Computed values

Task: estimate the r2SCAN+U result for a statistically disordered mixed crystal of VxSn1−xO2 (x = 0.375) (#136).
Answer: mean absolute spin magnetic moment within V atomic spheres 0.84 μB

Task: estimate the DFT (r2SCAN) result for B5LaO9 (#14) (at 300 kelvin).
Answer: phonon thermal conductivity in the a direction inside one 100 nm grain 3.5 W/mK, b-axis κph within one 100 nm crystallite 2.0 W/mK and single-grain lattice thermal conductivity κl (c axis, 100 nm grain) 2.9 W/mK

Task: estimate the DFT (r2SCAN) result for amorphous 42.9Ta2O5-31.4HfO2-25.7TiO2 (mol%) (remark: a learned potential made the glass).
Answer: zero-frequency dielectric constant 19.2

When undoped GaInO4Zn (R-3m) is measured, the band gap is 3.5 eV (single crystal).
Q: What does DD-r2SCANH give for the Mg_In defect in GaInO4Zn (#160) (substituted fraction x = 1/4)?
A: The calculated largest energy gap near the Fermi level is 3.183 eV, the calculated HOMO-LUMO energy gap ΔEHL is 0.000 eV, the net μ_spin per cell is 1 μB and the maximum site-projected spin moment is 0.106 μB.

Task: estimate the r2SCAN+U result for Mn2(PO4)3 (R-3).
Answer: Drude plasma frequency 0.45 eV, rms electron group velocity at EF 0.44 ×10⁵ m/s, interconnect figure of merit ρλ 118 ×10⁻¹⁶ Ω m², smallest intraband plasma frequency 0.39 eV, maximum plasma frequency 0.54 eV and best-axis ρλ 83.3 ×10⁻¹⁶ Ω m²

Q: What does r2SCAN0 give for ordered CaS0.5Se0.5 (#123) (under biaxial strain of +1.5% in the (001) plane)?
A: The calculated lowest direct bandgap is 4.245 eV.

Task: estimate the r2SCAN+rVV10 result for In4AsP3 (Amm2) (at 300 K).
Answer: cutoff frequency for 50% of the phonon heat transport 40 cm⁻¹ and cutoff frequency for 90% of the phonon heat transport 83 cm⁻¹

Q: What does HSE06 + spin-orbit coupling give for free carriers (electrons) in B2Rh5Sc2Si (#127)?
A: The thermoelectric power (TEP) at 600 K with doping of 1e+18 per cubic centimetre is -18 μV/K, the thermoelectric power (TEP) at 600 K with doping of 1e+19 per cubic centimetre is -18 μV/K, the thermoelectric power (TEP) at 600 K with doping of 1e+20 per cubic centimetre is -17 μV/K and the thermoelectric power (TEP) at 600 K with doping of 1e+21 per cubic centimetre is -11 μV/K.

Task: estimate the r2SCAN+rVV10 with HSE06 band edges result for C on As's site in SrCa8As6 (R-3).
Answer: photoluminescence linewidth at 300 K for recombination of a conduction-band electron with the defect in charge state 0 0.35 eV

Q: What does HSEsol give for Ta3TiC2Si2 (P3m1)?
A: The softest optical mode frequency at q = 0 (negative if unstable) is 87.68 cm⁻¹.

Q: What does r2SCAN+rVV10 give for amorphous Ge45Te50Se5 (remark: a learned potential made the glass; its conductivities tend to be high)?
A: The k_min(300 K) in the Cahill-Pohl model is 0.31 W/mK, the Cahill–Pohl κ_min(T → ∞) is 0.31 W/mK, the compressional wave velocity is 2.60 km s⁻¹ and the S-wave velocity is 1.43 km s⁻¹.

Q: What does r2SCAN+rVV10 give for PScSe3 (#148)?
A: The perceptual lightness L* is 55, the CIELAB a* (+ red, − green) is -3, the yellowness (b*) is -14 and the chroma C* is 14.

Task: estimate the SevenNet-l3i5+D3(BJ) (machine-learned potential) result for AuOSc (#129) (remark: doubtful: it relaxed to a cell whose proportions differ from the given one's by over 8%).
Answer: G_Hill 23.22 GPa, Young's modulus (Voigt–Reuss–Hill average) 64.67 GPa, C11 154.4 GPa, C12 108.1 GPa, C13 65.12 GPa and C33 131.6 GPa

Q: What does DFT (r2SCAN) give for Ir2Mg8Rh (#71)?
A: The shortest Mg–Mg distance is 2.71 Å, the dNN(Mg–Ir) is 2.72 Å and the dNN(Mg–Rh) is 2.80 Å.

Q: What does DFT (r2SCAN) give for In2OY4 (#11)?
A: The principal component of the electric field gradient at the oxygen site is -0.30 ×10²¹ V/m², the quadrupole asymmetry parameter for oxygen is 0.22, the absolute value of eQV_zz/h at the oxygen nucleus is 0.183 MHz and the max. NQR freq. (O) is 0.055 MHz.

Q: What does hybrid DFT (HSE06) give for K3LaSm2S6 (C2/m) (remark: 4f levels left out)?
A: The calculated minimum direct energy gap is 3.55 eV.

Task: estimate the DFT (r2SCAN) result for LuNi2O4 (Fd-3m).
Answer: net magnetization 0.43 μ_B/atom

Task: estimate the DFT (r2SCAN) result for BaNpO5Rb2 (#71).
Answer: absolute local spin moment on Np including SOC 0.93 μB

Task: estimate the r2SCAN+rVV10 with HSE06 band edges result for trigonal SrSb2O6(10-12)/cubic SrTiO3(100).
Answer: ΔEv (SrSb2O6 relative to SrTiO3) -1.29 eV and ΔEc (SrSb2O6 relative to SrTiO3) 0.235 eV

Task: estimate the r2SCAN+rVV10 with HSE06 band edges result for the N_S defect in AsBi2S2 (#12) (Wyckoff 4i, x = 0.47, y = 0, z = 0.76, growth conditions giving the defect its lowest formation energy).
Answer: defect formation energy of the 0 charge state for EF at the valence band edge 2.81 eV and defect formation energy of the -1 charge state for EF at the valence band edge 2.82 eV

Task: estimate the r2SCAN with HSE06's shift result for amorphous As30Si16S27Se27 (remark: a learned potential made the glass).
Answer: refractive index at 1550 nm 2.377

Q: What does DFT (LDA) give for AsClSe (#156)?
A: The softest optical mode frequency at q = 0 (negative if unstable) is 120.2 cm⁻¹.

Q: What does the study of doping limits (r2SCAN, against HSE06's band edges) give for orthorhombic MgN2Si (#33)?
A: The p-type pinning energy relative to the VBM is 0.65 eV, the E_CBM − E_pin for n-type doping is 0.83 eV and the doping limit (lesser of n-type and p-type) is 0.65 eV.

Task: estimate the DFT (r2SCAN) result for HfNi9Zn2 (#123).
Answer: shortest Ni–Ni distance 2.48 Å, dNN(Ni–Zn) 2.48 Å and dNN(Hf–Ni) 2.56 Å

Q: What does DFT (r2SCAN) give for AlRhZn2 (#139)?
A: The R at λ = 450 nm is 44 %, the R at λ = 550 nm is 43 %, the R at λ = 633 nm is 45 % and the R at λ = 650 nm is 46 %.

Q: What does DFT (r2SCAN) give for Ag4GaSr (#65)?
A: The dNN(Ag–Ga) is 2.72 Å and the dNN(Sr–Ag) is 3.27 Å.

Task: estimate the hybrid DFT (HSE06) result for GaGeNbO6 (#102).
Answer: average volume per atom 10.3 Å^3/atom

Q: What does r2SCAN+U give for Ca4Co7FeO24Sr4 (#8)?
A: The Sr 4d partial density of states at the Fermi level per eV per Sr atom is 0.003, the Ca 3d partial density of states at the Fermi level per eV per Ca atom is 0.004, the Co 3d partial density of states at the Fermi level per eV per Co atom is 0.10, the Fe 3d partial density of states at the Fermi level per eV per Fe atom is 0.090 and the O 2p partial density of states at the Fermi level per eV per O atom is 0.12.

Task: estimate the DFT (r2SCAN) result for BaBiO3 (#221).
Answer: near-Fermi-level density of states (DOS, window half-width ≈ 0.2 eV) 0.152 states/eV per atom, G_Hill 64.84 GPa, Young's modulus (Voigt–Reuss–Hill average) 165.3 GPa, C11 235.2 GPa, C12 65.59 GPa and C44 54.13 GPa

Task: estimate the r2SCAN+rVV10 result for FeNiRb2S4 (#70).
Answer: net magnetization 0.11 T

Q: What does r2SCAN+rVV10 give for RbBaCrS4 (P21/m)?
A: The absolute value of eQV_zz/h at the barium nucleus is 28.1 MHz, the max. NQR freq. (Ba) is 15.6 MHz, the principal component of the electric field gradient at the chromium site is 4.28 ×10²¹ V/m², the quadrupole asymmetry parameter for chromium is 0.00, the absolute value of eQV_zz/h at the chromium nucleus is 15.5 MHz and the max. NQR freq. (Cr) is 7.77 MHz.

Q: What does r2SCAN with HSE06 band edges give for interstitial Cl in bixbyite In2O3 (Ia-3) (remark: further charges may be stable)?
A: The ε(1+/3+) − Ev is 0.48 eV, the Ec − ε(1+/3+) is 2.11 eV, the ε(0/1+) − Ev is 1.72 eV, the Ec − ε(0/1+) is 0.88 eV, the ε(1−/0) − Ev is 1.81 eV and the Ec − ε(1−/0) is 0.79 eV.